First-principles data

ordered Cs₀.₇₅Rb₁.₂₅S [Pm, #6] was studied in r2SCANh, where its calculated lowest direct bandgap equals 3.041 eV.

ordered Rb₀.₅Na₀.₅LiTe [P4mm, #99] was studied in HSE12, where its calculated lowest direct bandgap equals 2.910 eV.

Within HSE, β-silicon nitride [P6₃/m, #176] (-0.75% axial strain in the [112̄0] direction) is found to have a calculated lowest direct bandgap of 6.006 eV. In the lab, unstrained Si3N4 (γ, spinel, Fd-3m) shows a band gap of 5.05 eV.

ordered Sc₀.₅Al₀.₅N [P4̄m2, #115] (at 8 GPa) was studied in HSE, where its calculated lowest direct bandgap equals 4.213 eV.

Within r²SCAN, CdCN₂ (cadmium cyanamide) [R3̄m, #166] (under uniaxial strain of +1.5% in the [112̄0] direction, other dimensions fixed) is found to have a calculated lowest direct bandgap of 2.719 eV.